formula, space group, method, result
C18H12AgS12, No. 2, r2SCAN+D3(BJ), cell volume V 546.0 Å³; number of atoms in the cell 43
CsCl-type VRu, -, vdW-DF-cx, conventional cell volume (2 atoms) 26.56 Å³
ZrNiSn (zirconium nickel tin), No. 186, AM05, cell volume V 107.5 Å³; number of formula units Z 2
Sb1 Se6 Te2, No. 162, r2SCAN+rVV10, unit cell volume 243.5 Å³; number of atoms in the cell 9; volume per atom 27.06 Å³
CdIn4P4Se, R3m, DFT-PBEsol, "unit cell volume (hexagonal axes, Z = 3) 776.9 Å³"
Al2 As3 In2 Sb1, No. 8, r2SCAN+D3(BJ)+SOC, conventional cell volume 426.2 Å³; number of formula units Z 2
LiAlC, F-43m, DFT-HSE06, volume of the unit cell (12 atoms) 116.2 Å³
Co1 Li2 N1, No. 164, DFT-r2SCAN, unit cell volume 43.16 Å³; number of formula units Z 1